Simulation summary

We ran r²SCAN on Sr2LaCu2GaO7 (Ima2, no. 46) and found that its rms vibrational amplitude of strontium along a single axis at T = 0 K is 0.041 Å, its rms vibrational amplitude of lanthanum along a single axis at T = 0 K is 0.032 Å, its rms vibrational amplitude of copper along a single axis at T = 0 K is 0.039 Å, its rms vibrational amplitude of gallium along a single axis at T = 0 K is 0.038 Å and its rms vibrational amplitude of oxygen along a single axis at T = 0 K is 0.060 Å.

We ran r2SCAN+U on CuCo3(PO4)4 (Pm) and found that its ratio of bulk modulus to shear modulus is 1.22, its longitudinal sound velocity v_L is 5.12 km/s, its transverse acoustic velocity is 3.20 km/s, its v_m is 3.53 km/s, its Debye temperature (Θ_D) is 467 K and its κ_L,min is 1.3 W m⁻¹ K⁻¹.